Formula & Space group & Method & Result \\
\hline
intermetallic ZrVFe & Imma & r²SCAN & average Zr Bader charge 1.20 e; average V Bader charge 0.02 e; average Fe Bader charge -1.23 e \\
yttrium copper germanide (Y3Cu2Ge3) & Cmcm & r²SCAN & average Y Bader charge 1.57 e; average Cu Bader charge -0.45 e; average Ge Bader charge -1.27 e \\
Co3(AsO4)2 & I-4 & r2SCAN+U & average Co Bader charge 1.47 e; average As Bader charge 2.81 e; average O Bader charge -1.25 e \\
barium iron tantalum oxide (Ba3Fe2Ta6O21) & C2/c & r2SCAN+U & average Ba Bader charge 1.68 e; average Fe Bader charge 1.97 e; average Ta Bader charge 3.02 e; average O Bader charge -1.29 e \\
K2PtAs2Se6 & P-3 & r2SCAN+rVV10 & average K Bader charge 0.81 e; average Pt Bader charge 0.24 e; average As Bader charge 0.51 e; average Se Bader charge -0.48 e \\
Cr4GaGeC2 & P-6m2 & r²SCAN & average Cr Bader charge 1.07 e; average Ga Bader charge -0.46 e; average Ge Bader charge -0.64 e; average C Bader charge -1.59 e \\
intermetallic Ca4YMg5 & P4/mmm & r²SCAN & average Ca Bader charge 1.20 e; average Y Bader charge 0.91 e; average Mg Bader charge -1.14 e \\
Y3PdPt8 & R3m & r²SCAN & average Y Bader charge 1.83 e; average Pd Bader charge -0.24 e; average Pt Bader charge -0.66 e \\